r2SCAN gives MnFeGe (space group P-3m1, No. 164) (at T = 300 K) a wavenumber below which vibrational modes carry 50% of the heat current of 76 cm-1 and a wavenumber below which vibrational modes carry 90% of the heat current of 196 cm-1.
r2SCAN+SOC gives conduction-band electrons in zinc hexafluorostannate (ZnSnF6) (space group R-3, No. 148) a Seebeck coefficient S at T = 900 K and doping concentration 1e+18 cm⁻³ of -558 uV/K, a Seebeck coefficient S at T = 900 K and doping concentration 1e+19 cm⁻³ of -361 uV/K and a Seebeck coefficient S at T = 900 K and doping concentration 1e+20 cm⁻³ of -176 uV/K.
r2SCAN+rVV10 predicts that MgCd2ZnTe4 (space group I-4) has an electric field gradient Vzz at Mg of -0.185 ×10²¹ V/m², a (Vxx − Vyy)/Vzz at the Mg site of 0.00, a magnitude of the Mg quadrupole coupling constant of 0.889 MHz, a max. NQR freq. (Mg) of 0.267 MHz, an electric field gradient Vzz at Zn of -0.105 ×10²¹ V/m² and a (Vxx − Vyy)/Vzz at the Zn site of 0.00.
r2SCAN gives 121Sb Mössbauer spectroscopy of Li3Pd4Sb (space group I4/mmm, No. 139) a Sb Mössbauer isomer shift with respect to InSb of 2.37 mm/s, a nuclear quadrupole coupling constant of antimony of -2.35 mm/s, an electric field gradient Vzz at Sb of 5.37 ×10²¹ V/m² and a (Vxx − Vyy)/Vzz at the Sb site of 0.00.
MACE-MPA-0 (machine-learned potential) predicts that CrNi3 (space group Pm-3m, No. 221) (lattice fixed to that of CrIr3) has a lowest zone-center optical phonon frequency (negative if imaginary) of 123.1 cm-1.
r2SCAN predicts that NbRh6Pt2 (space group C2/m, No. 12) has a maximum ρλ over the transport axes of 10.4 ×10⁻¹⁶ Ω m².
r2SCAN+rVV10 gives the Fddd SrN6(001)/I-4 ZnGa2Te4(001) interface, lattice match 2 a separation work of 0.371 J/m2, a minimum distance across the interface d_min of 2.03 Å and an interface dipole Δ of -0.361 eV.
r2SCAN with HSE06 band edges gives Ag vacancy in Ag2CdZn3Ga2S8 (space group P1) (site 1a at 0 0 0) (remark: further charges may be stable) a zero-phonon line (ZPL) for electron capture at q = 0 of 2.36 eV, a reorganisation energy λ for electron capture by a centre of charge 0 of 0.85 eV, an average vibrational quantum for electron capture by a centre of charge 0 of 16 meV, a lower limit of the Huang-Rhys parameter for electron capture at q = 0 of 52.9, a classical CC-diagram barrier to nonradiative electron trapping by a defect of charge 0 of 0.67 eV and a photoluminescence peak energy for radiative recombination of a conduction-band electron with the defect in charge state 0 of 1.51 eV.